- Ge2SiC (space group #115): PBE+D3 mean density of states in a window of roughly ±0.2 eV centred on E_F 0.047 states/eV per atom
- ScAg2 (space group I4/mmm): DFT (PBEsol) mean density of states in a window of roughly ±0.2 eV centred on E_F 0.392 states/eV per atom, average band velocity magnitude at E_F 5.204 10⁵ m/s, intraband plasma frequency ω_p (isotropic average) 4.389 eV, bare in-plane plasma frequency ω_p,ab 4.516 eV, intraband plasma energy for polarisation parallel to the c axis 4.124 eV, ⟨ρλ⟩ (orientational average) 15.84 10⁻¹⁶ Ω m²
- In (indium) (space group #141): revTPSS mean density of states in a window of roughly ±0.2 eV centred on E_F 0.522 states/eV per atom, average band velocity magnitude at E_F 13.49 10⁵ m/s
- Mg2AgCd (space group #225), at 2 GPa: DFT (PBE) mean density of states in a window of roughly ±0.2 eV centred on E_F 0.263 states/eV per atom, average band velocity magnitude at E_F 13.00 10⁵ m/s
- Zr3NbN4 (space group #65): r2SCAN meta-GGA mean density of states in a window of roughly ±0.2 eV centred on E_F 0.380 states/eV per atom
- TaTiW2 (space group #123): DFT (PBEsol) mean density of states in a window of roughly ±0.2 eV centred on E_F 1.193 states/eV per atom, average band velocity magnitude at E_F 4.912 10⁵ m/s, G_Hill 66.41 GPa, Young's modulus (Voigt–Reuss–Hill average) 182.0 GPa, c11 324.4 GPa, c12 181.4 GPa
- PtRu3 (space group #187): DFT-LDA mean density of states in a window of roughly ±0.2 eV centred on E_F 0.806 states/eV per atom, average band velocity magnitude at E_F 5.121 10⁵ m/s
- rhombohedral antimony, +1% uniaxial strain along [1-100]: LDA (VWN) (remark: doubtful) mean density of states in a window of roughly ±0.2 eV centred on E_F 0.077 states/eV per atom
- Mo3Ir (space group #187): DFT (PBEsol) mean density of states in a window of roughly ±0.2 eV centred on E_F 0.940 states/eV per atom, average band velocity magnitude at E_F 4.169 10⁵ m/s, intraband plasma frequency ω_p (isotropic average) 6.270 eV, bare in-plane plasma frequency ω_p,ab 6.734 eV, intraband plasma energy for polarisation parallel to the c axis 5.222 eV, ⟨ρλ⟩ (orientational average) 6.853 10⁻¹⁶ Ω m²
- Nb3Sb (space group #223), -1.6% uniaxial strain along [001]: DFT (PBE) (remark: doubtful) mean density of states in a window of roughly ±0.2 eV centred on E_F 0.487 states/eV per atom
- Al (aluminum), (110) surface, 9.9 Å film: DFT (PBE) mean density of states in a window of roughly ±0.2 eV centred on E_F 0.513 states/eV per atom
- B2 ScRu, +0.5% biaxial strain in the (001) plane: DFT (PBE) mean density of states in a window of roughly ±0.2 eV centred on E_F 0.952 states/eV per atom, average band velocity magnitude at E_F 5.088 10⁵ m/s, elastic strain energy 0.671 meV atom⁻¹, avg. in-plane stress (+ = tension) 1.258 GPa
- L12 Pt3Sn (space group Pm-3m), at 12 GPa: DFT (PBEsol) mean density of states in a window of roughly ±0.2 eV centred on E_F 0.295 states/eV per atom, average band velocity magnitude at E_F 3.261 10⁵ m/s, G_Hill 86.18 GPa, Young's modulus (Voigt–Reuss–Hill average) 235.5 GPa, c11 382.9 GPa, c12 249.2 GPa
- breithauptite (NiSb) (space group P63/mmc): DFT (PBE) mean density of states in a window of roughly ±0.2 eV centred on E_F 0.541 states/eV per atom, average band velocity magnitude at E_F 5.890 10⁵ m/s
- HfGa2 (space group #191): DFT (PBEsol) mean density of states in a window of roughly ±0.2 eV centred on E_F 0.373 states/eV per atom, average band velocity magnitude at E_F 6.053 10⁵ m/s
- TaWMoAl (space group F-43m): DFT (PBEsol) mean density of states in a window of roughly ±0.2 eV centred on E_F 1.051 states/eV per atom, average band velocity magnitude at E_F 3.618 10⁵ m/s, G_Hill 39.87 GPa, Young's modulus (Voigt–Reuss–Hill average) 113.0 GPa, c11 234.2 GPa, c12 220.9 GPa